Calculated properties

sodium bismuth chromium fluoride (Na2BiCrF8) in Cmmm, #65 | HSE | calculated Eg 4.49 eV
inverse perovskite Sr3SnO, start: HSE06 | GW (G0W0 from HSE06) | calculated Eg 0.37 eV